At the r²SCAN level, tetragonal Ba₂In₃Pt₄Zn [P4̄m2, #115] shows a ΔE_f of -0.8 eV/atom.

According to r2SCAN+rVV10, tetragonal BaPt₂Se₃ [P4₁2₁2, #92] has a ΔE_f of -1.0 eV/atom.

At the r²SCAN level, orthorhombic MgPd₅Sc₆ [Immm, #71] shows a ΔE_f of -0.8 eV/atom.

At the r2SCAN+U level, orthorhombic KO₇SeV₂ [Pnma, #62] shows a ΔE_f of -2.0 eV/atom.

Measurements on In3La (Pm-3m) find a formation enthalpy of -0.5414 eV/atom (AuCu3 type, 298 K, DTA). At the r2SCAN+rVV10 level, cubic In₃La [Pm3̄m, #221] shows a ΔE_f of -0.6 eV/atom.

At the HSE level, orthorhombic InN₂Sc [Pna2₁, #33] shows a ΔE_f of -0.9 eV/atom.

At the r²SCAN level, tetragonal CNTi₂ [P4/mmm, #123] shows a ΔE_f of -1.5 eV/atom.

At the r2SCAN+rVV10 level, orthorhombic Se₅Zr [Cmcm, #63] shows a ΔE_f of -0.8 eV/atom.

According to r²SCAN, orthorhombic Al₂GeNbPt₃Ti₂ [Imm2, #44] has a ΔE_f of -0.9 eV/atom.

According to r²SCAN, orthorhombic Cu₁₀Ni₅Pt [Cmmm, #65] has a ΔE_f of 0.0 eV/atom.

According to r²SCAN, tetragonal CN₂Nb₃ [I4/mmm, #139] has a ΔE_f of -1.0 eV/atom.

At the r²SCAN level, monoclinic C₃Ga₃Sc₂Zr₄ [C2/c, #15] shows a ΔE_f of -0.8 eV/atom.

At the r²SCAN level, orthorhombic CaCdHf₂O₆ [Imm2, #44] shows a ΔE_f of -3.2 eV/atom.

At the GGA-PBEsol level, tetragonal Cu₅PbSn [P4/mmm, #123] shows a ΔE_f of 0.2 eV/atom.

At the r²SCAN level, orthorhombic Ba₂CuGe₂Si [Fmmm, #69] shows a ΔE_f of -0.6 eV/atom.

According to r²SCAN, orthorhombic C₂V₃ [Cmcm, #63] has a ΔE_f of -0.6 eV/atom.

According to r2SCAN+D3(BJ), monoclinic F₆HgTc [C2/m, #12] has a ΔE_f of -1.9 eV/atom.

At the r²SCAN level, Cu3Cr3Te8 [R-3m] shows a ΔE_f of -0.3 eV/atom.

According to r2SCAN+rVV10, triclinic BiGeSe₄ [P1̄, #2] has a ΔE_f of -0.2 eV/atom.

At the HSE06+D3 level, triclinic BH₂NO [P1̄, #2] shows a ΔE_f of -1.2 eV/atom.

At the r²SCAN level, tetragonal B₂MgRu₅Zr₂ [P4/mbm, #127] shows a ΔE_f of -0.5 eV/atom.

At the MACE-MPA-0 (machine-learned potential) level, cubic LiNiSiY [F4̄3m, #216] shows a ΔE_f of -0.5 eV/atom.

According to r²SCAN, trigonal CN₂Nb₂Zr [P3̄m1, #164] has a ΔE_f of -1.3 eV/atom.

At the r²SCAN level, trigonal Pt₂SrYZn₂ [P3̄m1, #164] shows a ΔE_f of -0.9 eV/atom.